Rb3Mn2Br7 (I4/mmm) by DFT-HSE06 (remark: not the ground state) => calculated electronic band gap 3.10 eV
non-crystalline aluminum-hafnium-oxygen (25 at.% Al, 12.5 at.% Hf and 62.5 at.% O), Sn atom occupying an Al site, mean over sites by DFT-HSE06 (remark: this method failed its lab check; a learned potential made the glass) => (1+/0) charge transition level above the VBM 4.09 eV, (1+/0) charge transition level below the CBM 1.64 eV, (0/1-) charge transition level above the VBM 2.91 eV, (0/1-) charge transition level below the CBM 2.82 eV, (1+/1-) charge transition level above the VBM 3.50 eV, (1+/1-) charge transition level below the CBM 2.23 eV